compound; symmetry; method; mean layer spacing [Å]
ordered W0.4Mo0.6Se2; Cm; r2SCAN+D3(BJ); 6.512